r²SCAN run on zinc-blende ZnSe in F-43m finished: maximum polar-mode LO frequency ωLO = 248 1/cm [observed: zone-centre LO phonon 250 cm⁻¹ (zincblende)]
r²SCAN run on Li2BeSi in F-43m, no. 216 finished: hole effective mass (harmonic mean over directions) = 0.111 m₀